At the DFT (r2SCAN) level, tetragonal GeAs shows a K0 of 72 GPa.
According to DFT (r2SCAN), Pd2Au3 [Cmcm] has a K0 of 164 GPa.
At the DFT (r2SCAN) level, Dy4CrGa12 [Im-3m] shows a K0 of 81 GPa.
At the DFT (r2SCAN) level, CrP [P-6m2] shows a K0 of 210 GPa.
According to DFT (r2SCAN), ScWSi [Pnma] has a K0 of 162 GPa.
According to DFT (r2SCAN), ScHfIrZn [F-43m] has a K0 of 150 GPa.
At the rVV10 level, RaAl2Br6 [R3] shows a K0 of 11 GPa.
According to DFT (r2SCAN), RuNb38O39 [Pmmm] has a K0 of 261 GPa.
At the DFT (r2SCAN) level, CaCuAuSi2 [I-4m2] shows a K0 of 103 GPa.
At the DFT (r2SCAN) level, Zr5Sn2C3 [R-3m] shows a K0 of 149 GPa.
At the DFT (r2SCAN) level, V3As2 [P4/m] shows a K0 of 107 GPa.
According to DFT-PBEsol, Be2CuScTe4 [I-42m] has a K0 of 54 GPa.